Li$_4$Pt$_5$O$_{12}$ (P2/m)
functional: r2SCAN
Bader charge on O: -0.96 e